Calculated properties

crystal; symmetry; functional; wavelength of the dip in reflectivity [nm]; reflectivity at the dip wavelength [%]
ordered Hf0.5ZrTi0.5Cu; P4mm; DFT (r2SCAN); 620; 56
Zr2Ni2Pd2InAl; P-4m2; DFT (r2SCAN); 720; 38